compound, symmetry, method, result
IrPdGe₂, Pmc2₁, DFT (PBEsol), cell volume 124.6 Å³; number of formula units Z 2
AlBPN, P3m1, HSE06 hybrid DFT, cell volume (4 atoms) 45.64 Å³
In7P2As3Sb2, R3m, r2SCAN meta-GGA, cell volume (hexagonal axes) 1241 Å³; number of formula units Z 3
CuNiGaF₆, P321, PBE+U, cell volume (27 atoms) 325.4 Å³
HfZrNb₃MoN₆, Amm2, PET-OMAD-S (machine-learned potential), cell volume V (24 atoms) 256.3 Å³
MgSnO₂, R-3m, DFT (PBE), unit cell volume (hexagonal axes) 160.2 Å³; number of formula units Z 3
rocksalt sodium bromide, -, PET-OMAD-S (machine-learned potential), volume of the unit cell (Z = 4) 208.9 Å³; volume per atom 26.11 Å³
Hf₃ZrO₈, P-42m, DFT (PBE), volume of the conventional unit cell 136.2 Å³; number of formula units Z 1; volume per atom 11.35 Å³
orthorhombic zinc germanium nitride, Pna2₁, DFT-LDA, conventional cell volume (Z = 4) 175.3 Å³
Cs2AgAsI6, Fm-3m, r2SCAN meta-GGA, conventional cell volume 1627 Å³; number of formula units Z 4
NaLiSbNbO₆, R3, SevenNet-l3i5+D3(BJ) (machine-learned potential), "unit cell volume (hexagonal axes, Z = 3) 339.3 Å³; volume per atom 11.31 Å³"
CaCu2PbSe4, I-4, MACE-MPA-0 (machine-learned potential), unit cell volume 441.2 Å³; number of formula units Z 2
K₂MgTiSe₄, Fddd, DFT (PBE), volume of the conventional unit cell 2068 Å³; number of atoms in the cell 64
ordered LiTa₀.₅Nb₀.₅O₃, R3, DFT (PBEsol), unit cell volume (hexagonal axes) 315.3 Å³; number of atoms in the cell 30
PbSeS₆, C2, DFT (PBE), cell volume (16 atoms) 490.4 Å³
Sr₂CaZr₂O₇, I4mm, rigid-ion Morse (force field), cell volume 357.2 Å³; number of atoms in the cell 24